With optB88-vdW, we obtain for Se incorporated on the N sublattice (SeN) in Li$_{8}$N$_{2}$Te [I4$_{1}$md, No. 109] (on 1 of 8 sublattice sites) a calculated maximum bandgap in the neighbourhood of the Fermi energy of 2.407 eV and a calculated ε(lowest unoccupied) − ε(highest occupied) of 0.000 eV.
With r2SCAN, we obtain for BaCuCoF6 [C2] a calculated maximum bandgap in the neighbourhood of the Fermi energy of 1.257 eV and a calculated ε(lowest unoccupied) − ε(highest occupied) of 0.538 eV.
With PBEsol, we obtain for Cd$_{4}$SiSe$_{6}$ [Cc, No. 9] a calculated maximum bandgap in the neighbourhood of the Fermi energy of 0.775 eV and a calculated ε(lowest unoccupied) − ε(highest occupied) of 0.775 eV. In experiments on it, the band gap is 1.74 eV (single crystal, direct, photocurrent quantum yield spectra).